Crystal; Space group; Functional; Result
As2AuBa2Li; P-6m2, hexagonal; SevenNet-0 (machine-learned potential); "unit cell volume (6 atoms) 167.7 Å³; volume per atom 27.95 Å³"
CdGeLi4O4; C2/m, monoclinic; MACE-MPA-0 (machine-learned potential); conventional cell volume (20 atoms) 228.9 Å³
MgSe4W; C2/c, monoclinic; vdW-DF-cx; "volume of the unit cell 601.9 Å³; number of formula units Z 4; volume per atom 25.08 Å³"
ScGaSi; C2/m; r²SCAN; "unit cell volume (Z = 4) 203.2 Å³; volume per atom 16.93 Å³"
Hf2N3Zr2; C2/m, monoclinic; r²SCAN; "unit cell volume (Z = 2) 189.6 Å³; volume per atom 13.54 Å³"
EuIrSn2; Cmcm, orthorhombic; r²SCAN; "unit cell volume 370.7 Å³; number of formula units Z 4; volume per atom 23.17 Å³"
Cr2Se3; P63/mcm; r2SCAN+rVV10; "conventional cell volume 190.4 Å³; number of formula units Z 2"
ordered NaIn0.5Ga0.5Ge2N4; P1, triclinic; r2SCAN+rVV10; cell volume (32 atoms) 392.6 Å³
Heusler Co2SiV; -; PBE; volume of the conventional unit cell (16 atoms) 182.6 Å³
CuNaTe3Zr; Cmcm, orthorhombic; r²SCAN; "unit cell volume 652.3 Å³; number of formula units Z 4"
IrPbRhSc3; P4mm, tetragonal; r²SCAN; "unit cell volume 116.4 Å³; number of atoms in the cell 6"
Al3Hf2W; R-3m, rhombohedral; r2SCAN+SOC; unit cell volume (hexagonal axes, Z = 3) 313.1 Å³
MnCo5Zn6; Cmmm; PBEsol; "unit cell volume 277.8 Å³; number of formula units Z 2"
Ba2O6PaPu; Fm-3m, cubic; r²SCAN; "volume of the unit cell 714.0 Å³; number of atoms in the cell 40"
C2LiO6V; R-3, rhombohedral; r²SCAN; "conventional cell volume (hexagonal axes, Z = 3) 275.4 Å³; volume per atom 9.179 Å³"
Hf2O3Se; C2/m, monoclinic; r2SCAN+rVV10; unit cell volume (Z = 4) 354.5 Å³